Calculated properties

chalcopyrite CuAlTe2 by r2SCAN+rVV10 -> frequency of the highest phonon mode 338 1/cm, highest zone-centre LO frequency 334 1/cm, mean phonon frequency 161 1/cm, Debye temperature from the mean phonon frequency 308 K, largest gap in the vibrational density of states (VDOS) 112 1/cm, vibrational zero-point energy 29.9 meV/atom [observed: Debye temperature 303 K (chalcopyrite)]
HfS3 (hafnium sulfide) (P21/m) by r2SCAN+rVV10 -> frequency of the highest phonon mode 540 1/cm, mean phonon frequency 231 1/cm, Debye temperature from the mean phonon frequency 442 K, largest gap in the vibrational density of states (VDOS) 171 1/cm, vibrational zero-point energy 42.9 meV/atom, constant-volume specific heat (Cv, 298 K) 0.322 J/g·K
CsSmMnSe3 (Cmcm) by r2SCAN+rVV10 -> frequency of the highest phonon mode 261 1/cm, highest zone-centre LO frequency 261 1/cm, mean phonon frequency 122 1/cm, Debye temperature from the mean phonon frequency 234 K, largest gap in the vibrational density of states (VDOS) 9 1/cm, vibrational zero-point energy 22.6 meV/atom
TeSe2 (P21) by r2SCAN+rVV10 -> frequency of the highest phonon mode 230 1/cm, highest zone-centre LO frequency 227 1/cm, mean phonon frequency 115 1/cm, Debye temperature from the mean phonon frequency 221 K, largest gap in the vibrational density of states (VDOS) 24 1/cm, vibrational zero-point energy 21.4 meV/atom
BaMnN3 (barium manganese nitride) (Cmcm) by r2SCAN (remark: has imaginary modes; may be too low, without LO-TO splitting) -> frequency of the highest phonon mode 1384 1/cm
Sc2S3 (scandium sulfide) (P-3m1) by r2SCAN+rVV10 -> frequency of the highest phonon mode 412 1/cm, highest zone-centre LO frequency 412 1/cm, mean phonon frequency 231 1/cm, Debye temperature from the mean phonon frequency 443 K, largest gap in the vibrational density of states (VDOS) 0 1/cm, vibrational zero-point energy 42.9 meV/atom
Zn2SiTe4 (I-42m) by r2SCAN+rVV10 -> frequency of the highest phonon mode 375 1/cm, highest zone-centre LO frequency 366 1/cm, mean phonon frequency 147 1/cm, Debye temperature from the mean phonon frequency 282 K, largest gap in the vibrational density of states (VDOS) 121 1/cm, vibrational zero-point energy 27.4 meV/atom
BiCu2F8 (I422) by r2SCAN (remark: has imaginary modes; may be too low, without LO-TO splitting) -> frequency of the highest phonon mode 583 1/cm
Ni6O7 (nickel oxide) (P-1) by r2SCAN+U -> frequency of the highest phonon mode 602 1/cm, highest zone-centre LO frequency 589 1/cm, mean phonon frequency 348 1/cm, Debye temperature from the mean phonon frequency 667 K, largest gap in the vibrational density of states (VDOS) 0 1/cm, vibrational zero-point energy 64.7 meV/atom
CaY4S7 (calcium yttrium sulfide) (Cm) by r2SCAN -> frequency of the highest phonon mode 363 1/cm, highest zone-centre LO frequency 363 1/cm, mean phonon frequency 195 1/cm, Debye temperature from the mean phonon frequency 374 K, largest gap in the vibrational density of states (VDOS) 0 1/cm, vibrational zero-point energy 36.3 meV/atom
C6H6NO8PrS (P-1) by r2SCAN+rVV10 -> frequency of the highest phonon mode 3517 1/cm, highest zone-centre LO frequency 3517 1/cm, mean phonon frequency 913 1/cm, Debye temperature from the mean phonon frequency 1751 K, largest gap in the vibrational density of states (VDOS) 1519 1/cm, vibrational zero-point energy 169.7 meV/atom
LaPaN2Te (I4mm) by r2SCAN -> frequency of the highest phonon mode 714 1/cm, highest zone-centre LO frequency 599 1/cm, mean phonon frequency 250 1/cm, Debye temperature from the mean phonon frequency 480 K, largest gap in the vibrational density of states (VDOS) 61 1/cm, vibrational zero-point energy 46.6 meV/atom
Ni2FeTaO6 (R3) by r2SCAN+U -> frequency of the highest phonon mode 786 1/cm, highest zone-centre LO frequency 786 1/cm, mean phonon frequency 357 1/cm, Debye temperature from the mean phonon frequency 686 K, largest gap in the vibrational density of states (VDOS) 50 1/cm, vibrational zero-point energy 66.5 meV/atom
PtCu7 (Fm-3m) by r2SCAN -> frequency of the highest phonon mode 264 1/cm, mean phonon frequency 163 1/cm, Debye temperature from the mean phonon frequency 313 K, largest gap in the vibrational density of states (VDOS) 0 1/cm, vibrational zero-point energy 30.3 meV/atom, constant-volume specific heat (Cv, 298 K) 0.295 J/g·K
CsK(ClO4)2 (R-3m) by r2SCAN -> frequency of the highest phonon mode 1178 1/cm, highest zone-centre LO frequency 1178 1/cm, mean phonon frequency 437 1/cm, Debye temperature from the mean phonon frequency 839 K, largest gap in the vibrational density of states (VDOS) 310 1/cm, vibrational zero-point energy 81.3 meV/atom
Ba3P14 (barium phosphide) (P21/c) by r2SCAN -> frequency of the highest phonon mode 466 1/cm, mean phonon frequency 239 1/cm, Debye temperature from the mean phonon frequency 458 K, largest gap in the vibrational density of states (VDOS) 88 1/cm, vibrational zero-point energy 44.4 meV/atom, constant-volume specific heat (Cv, 298 K) 0.436 J/g·K